DFT results

We ran r2SCAN+rVV10 on Tl2Pb2USe6 in C2/m and found that its cell volume V is 696.1 Å³ and its number of atoms in the cell is 22.